HfNb2VN4 in P3m1, trigonal, neutral niobium monovacancy (site 1 of 2), 32-atom cell by LAK -> average DOS within approximately ±0.4 eV of the Fermi level 0.342 states/eV per atom